Calculated properties

When Ta2Mo (space group Cmcm) is calculated with HSEsol+SOC, the conventional cell volume is 200.7 Å³ and the number of atoms in the cell is 12.
When L12 TiCo3 (space group Pm-3m) is calculated with EAM (force field), the conventional cell volume is 50.50 Å³ and the number of atoms in the cell is 4.